| Compound | Symmetry | Functional | Formation energy [eV per atom] |
|---|---|---|---|
| CsKS | P4/nmm | DFT (r2SCAN) | -1.25 |
| Rb2LiAlF6 | No. 123 | r2SCAN0 | -3.43 |